Computed values

LiYS2 (#166), point defect P_S | the study of a defect (r2SCAN+rVV10, against HSE06's band edges) | E_form (mid-gap Fermi level, growth conditions favoring the defect): 1.40 eV
C15H26Br2N2Zn (P1) | r2SCAN+rVV10 | ΔEf: -0.2 eV atom⁻¹
Pm-3n V3Sn(110) with a Fm-3m Ag(111) overlayer, fit 3 | r2SCAN+rVV10 | work per unit area to separate the interface into two free surfaces: 2.95 J/m² | shortest interatomic distance across the interface: 2.60 Å | work function of Ag minus that of V3Sn: 0.773 eV
Bi3InS6 (#36) | r2SCAN+rVV10 | per-axis rms displacement of Bi atoms from equilibrium at 0 K: 0.041 Å | per-axis rms displacement of In atoms from equilibrium at 0 K: 0.043 Å | per-axis rms displacement of S atoms from equilibrium at 0 K: 0.056 Å
SrCa5Te6 (#12) | r2SCAN+rVV10 | √⟨u_a²⟩ of Te at 298 K: 0.102 Å | rms vibrational amplitude of Te in the b direction at 298 K: 0.101 Å | rms thermal displacement of Te atoms parallel to c at 298 K: 0.102 Å
ZnBeSe2 (#31), holes | HSE06 + spin-orbit coupling | Seebeck coefficient S at T = 600 K and doping concentration 1e+18 cm⁻³: 543 μV/K | Seebeck coefficient S at T = 600 K and doping concentration 1e+19 cm⁻³: 348 μV/K | Seebeck coefficient S at T = 600 K and doping concentration 1e+20 cm⁻³: 172 μV/K | Seebeck coefficient S at T = 600 K and doping concentration 1e+21 cm⁻³: 68 μV/K
KCuO2 (010) (#63), terminated by K over 2 O | r²SCAN | surface energy per unit area: 0.4 J/m²
Ni2PdSb6 (P-31m) | r²SCAN | color coordinate L*: 86 | color coordinate a*: -2 | b*: 0.00 | CIE 1976 a,b chroma: 2
SrSeO3 (#62) | r²SCAN (remark: has imaginary modes) | frequency of the most unstable phonon mode: -17 cm-1 | maximum phonon frequency: 821 cm-1 | highest zone-center longitudinal optical phonon frequency: 821 cm-1
Cd3Sn2S2Te3 (#160) | PET-OMat-S (machine-learned potential) (remark: without LO-TO splitting) | highest Γ-point phonon frequency: 175 cm-1
amorphous As10Te90 | r2SCAN+rVV10 (remark: a learned potential made the glass; its conductivities tend to be high) | Cahill minimum lattice thermal conductivity at room temperature: 0.22 W/m·K | high-temperature limit of the Cahill-Pohl minimum thermal conductivity: 0.22 W/m·K | speed of sound (longitudinal): 2.12 km s⁻¹ | shear wave speed: 1.14 km s⁻¹
CuGaTeS (011) (#24), terminated by Cu over Te, from the bulk band edges | r²SCAN | E_vac − E_CBM: 4.2 eV